Within r²SCAN, DyFe4Si2 (Pnnm) is found to have a M_tot (excl. 4f) of 9.14 μB per formula unit, a magnetic polarization J with 4f moments omitted of 1.07 T and a percentage spin polarisation at EF without 4f moments of 26.
Within r²SCAN, intermetallic NdCoGa (Pnma, No. 62) is found to have a M_tot (excl. 4f) of 0.00 μB per formula unit.
Within r²SCAN, TmMn6Sn6 (P6/mmm) is found to have a M_tot (excl. 4f) of 0.00 μB per formula unit.
anti-Th3P4-type Pr4Bi3 was studied in r2SCAN+rVV10, where its M_tot (excl. 4f) equals 2.37 μB per formula unit, its magnetic polarization J with 4f moments omitted equals 0.12 T and its percentage spin polarisation at EF without 4f moments equals -17.